DFT results

r2SCAN gives orthorhombic zirconium rhodium silicide ZrRhSi (Pnma, orthorhombic) a volume of the conventional unit cell (Z = 4) of 192.0 Å³.
r2SCAN predicts that cubic Sc-Mo compound ScMo$_{2}$ (Fd$\bar{3}$m, cubic) has a volume of the conventional unit cell (24 atoms) of 434.6 Å³.
LDA gives TlBiTe2 (R-3m) a volume of the conventional unit cell (hexagonal axes, 12 atoms) of 387.7 Å³.
r2SCAN gives tetragonal copper silver aluminum selenide CuAgAl$_{2}$Se$_{4}$ (I$\bar{4}$, tetragonal) a volume of the conventional unit cell (Z = 2) of 368.8 Å³.
r2SCAN+rVV10 gives monoclinic lead bromide (C2/m, monoclinic) a volume of the conventional unit cell (18 atoms) of 580.9 Å³.
r2SCAN predicts that triclinic SrCaMgIrO$_{6}$ (P1, triclinic) has a volume of the conventional unit cell (Z = 1) of 119.0 Å³ and a volume per atom of 11.90 Å³.
PBEsol gives rhombohedral Zn$_{3}$BeB$_{6}$O$_{13}$ (R3m, rhombohedral) a volume of the conventional unit cell (hexagonal axes, Z = 3) of 590.6 Å³ and a volume per atom of 8.560 Å³.
rev-vdW-DF2 predicts that orthorhombic nickel bismuth sulfide Ni$_{2}$BiS (Pmma, orthorhombic) has a volume of the conventional unit cell of 140.8 Å³ and a number of atoms in the cell of 8.